Simulation summary

CrMn₂Ni (Fm3̄m) by revTPSS (remark: doubtful) → total magnetic moment per atom 1.13 μB per atom
Ba5Ta4O15 (P-3m1) by r2SCAN meta-GGA → dE_g/dT at room temperature -0.54 meV/K, band gap ZPR -477 meV, Eg(300 K) − Eg(static lattice) -557 meV, change in band gap from 0 to 300 K -80 meV, average high-frequency dielectric constant ε∞ 4.40
Zn₄MnSe₄S (Imm2) by r2SCAN meta-GGA → splitting between the top valence band and the next same-spin band 0.01 eV
K₂Ag₂PuS₄ (C2/m) by r2SCAN meta-GGA → electron DOS effective mass 8.5 mₑ, conduction band effective density of states Nc at room temperature 6.2e+20 cm⁻³, energy separation to the next conduction band of the same spin 0.10 eV, hole effective mass 1.9 mₑ, hole density-of-states effective mass 4.8 mₑ, effective density of states in the valence band at room temperature 2.6e+20 cm⁻³
TaNb₃CN (Cm), with the lattice vectors of TaMo₃CN by DFT-LDA → near-Fermi-level density of states (DOS, window half-width ≈ 0.2 eV) 0.644 states/eV per atom
Li₃CoFeO₅ (C2/m) by HSE06 hybrid DFT → theoretical electronic band gap 1.70 eV
PuNbO₄ (C2/c) by r2SCAN meta-GGA → shortest Nb–O distance 1.87 angstrom, shortest Pu–O distance 2.40 angstrom
Y₂Ga₂Ge (C2/m) by r2SCAN meta-GGA → mean imaginary part of the interband dielectric function from 800 to 2500 nm 27
P4₂/mnm IrO₂(110)/R3̄m Bi₂Te₂Se(0001) by r²SCAN+rVV10 → minimum distance across the interface d_min 2.19 angstrom
Cd₃SnS₃Se (P4/mmm) by GGA-PBEsol → near-Fermi-level density of states (DOS, window half-width ≈ 0.2 eV) 0.160 states/eV per atom, Voigt–Reuss–Hill shear modulus 33.79 GPa, VRH-averaged elastic modulus E 88.09 GPa, stiffness matrix element C11 142.5 GPa, stiffness matrix element C12 43.16 GPa, stiffness matrix element C13 41.17 GPa
Hf2TiRh (P4/mmm) by r2SCAN meta-GGA → formation enthalpy -0.45 eV/atom
ZnGa4 (P-421c) by r2SCAN meta-GGA → average volume per atom 17.9 Å³/atom
Hf₅TaN₆ (C2/m) by r2SCAN meta-GGA → D(EF) with spin-orbit interaction 0.31 per eV per atom, E_coh (SOC) 7.26 eV/atom
Tl3Ca2NpTe6 (C2/m) by r²SCAN+rVV10 → magnitude of the spin contribution to the neptunium magnetic moment in the presence of SOC 3.09 μ_B
Y₂Pd₃Al₉ (C2/c) by r2SCAN meta-GGA → modulus of rigidity 71.4 GPa, Young's modulus of elasticity 177 GPa, negative ratio of transverse to axial strain 0.24, density 5.17 g/cm³, bulk modulus 112 GPa
Rb4CuCd3F12 (I4/mmm) by r²SCAN+U → saturation magnetisation μ_0M_s 0.036 T
bismuth orthosilicate (I4̄3d) by r2SCAN meta-GGA (remark: signs depend on the cell's orientation) → lattice-mediated part of the Pockels coefficient r41 -0.08 pm/V
Mn(H₂SO₄)₂(HSO₄)₂ (P2₁/c) by r²SCAN+U+rVV10 → stiffness matrix element C46 -4.3 GPa
CrAl (I4₁/amd) by TASK → total magnetic moment per atom 1.57 μB per atom
P2TeO7 (P-1) by r2SCAN meta-GGA (remark: without LO-TO splitting) → highest optical phonon frequency at Γ 1239 cm⁻¹
amorphous Sb30Te70 by r²SCAN with HSE06's shift (remark: a learned potential made the glass) → n(1550 nm) 5.131
Ti₇SiN₈ (Fm3̄m), N 1s XPS peak, reference: TiN, in space group 225 by r2SCAN meta-GGA → binding energy with respect to EF 397.27 eV, shift in binding energy 0.10 eV, initial-state shift -0.03 eV, final-state part of the XPS binding energy shift 0.13 eV
Pb₄S₃Se (P2/m), neutral S vacancy (site 2 of 3), 32-site supercell by optB88-vdW → theoretical gap between the highest occupied and lowest unoccupied levels 0.115 eV
LiTl₃Np₂Te₆ (C2/m) by r²SCAN+rVV10 → ΔE_hull 49 meV per atom, cohesive energy 3.63 eV/atom, density 7.62 g/cm³, heat of formation with spin-orbit effects included -0.798 eV/atom
PtAg₂Cu₃ (Pmmm), (110) surface, slab thickness = 6.6 Å by r2SCAN meta-GGA → workfunction 4.78 eV
PdSn₃ (Cmce), 119Sn Mössbauer parameters by r2SCAN meta-GGA → average isomer shift relative to CaSnO₃ or SnO₂ 2.45 mm/s
Li₂SnSe₃ (Cc) by r²SCAN+rVV10 and r²SCAN (remark: signs depend on the cell's orientation) → piezoelectric strain constant d31 -3.9 pC/N, piezoelectric strain constant d32 -2.8 pC/N, piezoelectric strain constant d33 6.0 pC/N, piezoelectric strain constant d35 0.7 pC/N
Sr2Mg(BO3)2 (C2/m) by r2SCAN meta-GGA → maximum phonon frequency 1385 cm⁻¹, zone-center wavenumber νLO of the highest longitudinal mode 1385 cm⁻¹, DOS-weighted average phonon frequency ωav 478 cm⁻¹, TD derived from the average phonon frequency 917 K, width of the largest phonon bandgap 246 cm⁻¹, zero-point energy 88.9 meV per atom
NbB–Ga₂AsP(001) interface by r2SCAN meta-GGA → specific interfacial energy 1.60 J/m²
YI3 (R-3), electrons by r²SCAN with spin–orbit coupling → S (600 K, doping 1e+18 cm⁻³) -763 uV/K, S (600 K, doping 1e+19 cm⁻³) -564 uV/K, S (600 K, doping 1e+20 cm⁻³) -366 uV/K, S (600 K, doping 1e+21 cm⁻³) -168 uV/K
Mg₂Pd₃Al₅ (Cmc2₁) by r2SCAN meta-GGA → absorptive part of the interband relative permittivity at 3 eV 11, absorptive part of the interband relative permittivity at 5 eV 5.4
Cu₂FeInSe₄ (I4̄2m), temperature: 300 K by r2SCAN meta-GGA → phonon thermal conductivity (κph) 7.2 W m-1 K-1, kL (no isotope scattering) 7.2 W m-1 K-1, κL at 100 nm grain size 2.8 W m-1 K-1, lattice component of thermal diffusivity 4.1 mm²/s, CV per unit volume 1.73 MJ/(m³ K), heat-capacity-weighted anharmonic phonon linewidth as a percentage of frequency 2.2